| Formula | Space group | Method | Result |
|---|---|---|---|
| ordered GaP0.25Sb0.75 | No. 65 | DFT (LDA) | E_f 0.01 eV/atom |
| ordered Hg0.5Zn0.5S0.5Te0.5 | No. 24 | DFT-PBEsol | calculated minimum direct band gap 0.275 eV |